Calculated properties

- R3̄m RbLaSe₂(101̄4)/P4̄m2 InGaP₂(112) [zincblende (110)] junction: r²SCAN+rVV10 work of separation 0.43 J/m², shortest distance across 2.56 Å, interface dipole -1.41 eV
- Cmc2₁ Ge₂ON₂(110)/Cmcm Ta₃N₅(110) junction: r²SCAN+rVV10 work of separation 1.80 J/m², shortest distance across 1.82 Å, interface dipole 0.597 eV
- Pmn2₁ Cu₃PSe₄(010)/P3̄m1 ZrS₂(0001) junction: r²SCAN+rVV10 work of separation 0.338 J/m², shortest distance across 2.33 Å, interface dipole -0.669 eV
- Cmcm NiB(110)/Pnma YScO₃(001) junction: r²SCAN+rVV10 (remark: this method failed a lab check: work of separation) work of separation 1.67 J/m²
- film of Pd(001) on CoO-terminated delafossite-structured PtCoO₂(011̄1): r²SCAN+rVV10 work of separation 2.61 J/m², work of adhesion (at most twice the metal's surface energy) 2.61 J/m², contact angle 76 degrees, spacing 1.26 Å
- R3̄m NaInSe₂(112̄0)/R3̄m RbTmS₂(101̄4) junction, coincidence cell 2: r²SCAN+rVV10 work of separation 0.495 J/m², shortest distance across 2.67 Å, interface dipole 0.562 eV
- P6₃22 Ni₃N(0001)/P6/mmm NbAu₂(101̄0) junction: r²SCAN+rVV10 work of separation 4.71 J/m², shortest distance across 2.42 Å, contact potential 1.10 eV
- film of In(101) on scheelite-structured PbWO₄(101): r²SCAN+rVV10 (remark: this method failed a lab check: a work of adhesion's change between two substrates) work of separation 0.42 J/m², work of adhesion (at most twice the metal's surface energy) 0.42 J/m², contact angle 100 degrees